Simulation summary

| crystal | space group | case | functional | remark | result |
|---|---|---|---|---|---|
| IrNi5 | P-62m | biaxially strained by +0.75% in the (0001) plane | hybrid DFT (HSE06) | - | computed band gap 0.00 eV |
| Zr2RuPtBi2 | I-42d | - | GW (G0W0 from r2SCAN) | - | computed band gap 0.96 eV |
| FrCuNpTe3 | Cmcm | - | r2SCAN+rVV10 | - | hole mass (along a) 0.80 m_e; hole mass (along c) 3.4 m_e; hole mass (along b) 12 m_e |
| SrCo2Al9 | P6/mmm | dilute Si solute | DFT (r2SCAN) | it replaces Al; with a chemical potential of -0.35 eV for the replaced atom | heat of solution from its element -0.24 eV |